Simulation summary

Task: estimate the DFT-LDA result for TlNa2CuO2 (I4mm) (remark: doubtful: it includes the strain energy of another functional's geometry).
Answer: formation energy -1.06 eV/atom

Q: What does r2SCAN+D3 give for uvarovite garnet Ca3Cr2Si3O12?
A: The formation energy is -3.14 eV/atom.
As measured, it has a formation enthalpy of -6034.6 kJ/mol, or -3.1272 eV/atom (uvarovite, 298 K).

Q: What does PBEsol+D3 give for Sr2CaO3 (P-3m1) (remark: doubtful: it includes the strain energy of another functional's geometry)?
A: The formation energy is -2.92 eV/atom.

Task: estimate the HSE result for α-CuInSe2 (remark: doubtful: it includes the strain energy of another functional's geometry).
Answer: formation energy -0.60 eV/atom
In experiments on it, the formation enthalpy is -200 kJ/mol.

Q: What does HSE06+D3 give for TiRh3 (Pm-3m)?
A: The formation energy is -0.82 eV/atom.

Task: estimate the r²SCAN result for Ni6SnGe (P-6m2).
Answer: formation energy -0.14 eV/atom

Q: What does DFT-LDA give for ZrTaV2Ge2 (P4mm) (remark: doubtful: it includes the strain energy of another functional's geometry)?
A: The formation energy is -0.56 eV/atom.

Q: What does r2SCAN+U give for CaNi2O4 (I41/amd)?
A: The formation energy is -1.58 eV/atom.